1. Ga₄Cu₃RuY₂ [P4̄m2, #115]: r²SCAN energy above the convex hull 15 meV per atom, energy of cohesion 4.25 eV atom⁻¹, density of states at the Fermi energy 0.38 per eV per atom, γ_bare 8.9 mJ/(mol K²), ρ 7.35 g/cc
2. NbHf₂Si₂ [P4/mbm, #127]: r²SCAN energy above the convex hull 0.0 meV per atom, energy of cohesion 6.56 eV atom⁻¹, density of states at the Fermi energy 0.34 per eV per atom, γ_bare 3.95 mJ/(mol K²), ρ 9.75 g/cc, E_form (SOC) -0.865 eV atom⁻¹
3. AgFeSc₂ [P4/mmm, #123]: r²SCAN energy above the convex hull 76 meV per atom, energy of cohesion 4.02 eV atom⁻¹, density of states at the Fermi energy 0.84 per eV per atom, γ_bare 7.96 mJ/(mol K²), ρ 5.81 g/cc
4. In₂Mg₃Ba [C2/m, #12]: r²SCAN energy above the convex hull 16 meV per atom, energy of cohesion 2.33 eV atom⁻¹, density of states at the Fermi energy 0.48 per eV per atom, γ_bare 6.84 mJ/(mol K²), ρ 4.18 g/cc